We ran r2SCAN on La2IrZn16 (R3m) and found that its Zn–Zn nearest-neighbor distance is 2.54 Å, its shortest Ir–Zn bond length is 2.63 Å, its shortest La–Ir bond length is 3.06 Å and its shortest La–Zn bond length is 3.19 Å. When Sc2IrCuGa4 (Amm2) is calculated with r2SCAN, the shortest Cu–Ga bond length is 2.49 Å, the shortest Ir–Ga bond length is 2.54 Å, the shortest Sc–Cu bond length is 2.76 Å and the shortest Sc–Ir bond length is 2.78 Å. We ran r2SCAN on CsK5Ru2O9 (Pnma) and found that its shortest Ru–O bond length is 1.76 Å, its shortest K–O bond length is 2.63 Å and its shortest Cs–O bond length is 2.94 Å. When HfNbMo2 (Fm-3m) is calculated with r2SCAN, the shortest Hf–Mo bond length is 2.82 Å and the shortest Nb–Mo bond length is 2.82 Å. We ran r2SCAN on PuBrF2 (Cmcm) and found that its shortest Pu–F bond length is 2.41 Å and its shortest Pu–Br bond length is 3.00 Å. We ran r2SCAN on BaCaPd4 (F-43m) and found that its Pd–Pd nearest-neighbor distance is 2.76 Å, its shortest Ba–Pd bond length is 3.26 Å and its shortest Ca–Pd bond length is 3.26 Å. When NdAuSn (P63/mmc) is calculated with r2SCAN, the shortest Au–Sn bond length is 2.70 Å and the shortest Nd–Au bond length is 3.37 Å. We ran r2SCAN on Rb6U2Mo4O21 (P-1) and found that its shortest Mo–O bond length is 1.73 Å, its shortest U–O bond length is 1.81 Å and its shortest Rb–O bond length is 2.77 Å.